DFT results

* triclinic IrMn₂S₆ (P-1): r2SCAN+rVV10 m* of holes at 6° from the a-axis 0.25 m0, hole effective mass along a direction 4° from [111] 0.60 m0, hole effective mass along a direction 11° from [01−1] 26 m0
* hexagonal F₂Sr (P-62m): r²SCAN lowest zone-center optical phonon frequency (negative if imaginary) 64.05 1/cm, ⟨ε∞⟩ 2.323, direction-averaged n(0) 1.524, optical birefringence (extraordinary minus ordinary) -0.011; vs measured: F2Sr (C1, Fm-3m): refractive index = 1.442 (at 589 nm); F2Sr (fluorite, Fm-3m): electronic permittivity = 2.07 (80 K)